{"compound": "Cu7V6O19", "space_group": "P-1", "method": "r²SCAN+U+rVV10", "magnetic moment [μB/formula unit]": 0.00}
{"compound": "LaCuC", "space_group": "P42/mmc", "method": "DFT-r2SCAN", "net moment per formula unit [μB]": 0.00}
{"compound": "YAgAl2", "space_group": "Cmcm", "method": "DFT-r2SCAN", "total spin moment [μB/formula unit]": 0.00}
{"compound": "SrCdSbH", "space_group": "P63mc", "method": "DFT-r2SCAN", "total spin moment per formula unit [μB]": 0.00}
{"compound": "BiMg2ScMo6O24", "space_group": "Pc", "method": "DFT-r2SCAN", "net magnetic moment [μB/formula unit]": 0.00}
{"compound": "TaS3", "space_group": "C2/m", "method": "r²SCAN+rVV10", "total magnetic moment [μB/formula unit]": 0.00}
{"compound": "FeCo3Pd", "space_group": "P21/m", "method": "r²SCAN+rVV10", "remark": "another spin order may be lower", "magnetic moment [μB/formula unit]": 8.83}
{"compound": "FeCo3", "space_group": "Fm-3m", "method": "DFT-r2SCAN", "magnetic moment [μB/formula unit]": 8.57}
{"compound": "SrMnWO6", "space_group": "P-31c", "method": "r²SCAN+U", "remark": "the magnetic order is undecided", "total spin moment [μB/formula unit]": 0.00}
{"compound": "PuS", "space_group": "R-3m", "method": "DFT-r2SCAN", "total spin moment per formula unit [μB]": 0.00}
{"compound": "CuBe2P2N5", "space_group": "Cmc21", "method": "r²SCAN+rVV10", "net magnetic moment [μB/formula unit]": 0.00}
{"compound": "TiTa2Fe4IrSn3", "space_group": "I-4m2", "method": "DFT-PBEsol", "total magnetic moment [μB per formula unit]": 0.00}
{"compound": "AgP3", "space_group": "I-42d", "method": "DFT-r2SCAN", "magnetic moment [μB/formula unit]": 0.00}
{"compound": "IrTeBr", "space_group": "Pnma", "method": "optB86b-vdW", "M_tot per f.u. [μB]": 0.00}
{"compound": "FeAlIrO6", "space_group": "P312", "method": "r²SCAN+U", "total magnetic moment [μB/formula unit]": 2.01}
{"compound": "ZnAl3Sb4", "space_group": "P-43m", "method": "r²SCAN+rVV10", "net magnetic moment [μB per formula unit]": 0.00}